| crystal | symmetry | system | theory | remark | result |
|---|---|---|---|---|---|
| orthorhombic HgAg2SiSe2S2 | Fmm2 | S vacancy (V(S)) | r2SCAN with HSE06 band edges | further charges may be stable | (0/2+) level relative to the valence band maximum 0.42 eV; (0/2+) level's depth below the conduction band minimum 0.64 eV |
| triclinic C10H6Se2 | P-1 | ε_biax = -1% in the (001) plane | HSEsol | - | computed E_g^dir 3.138 eV |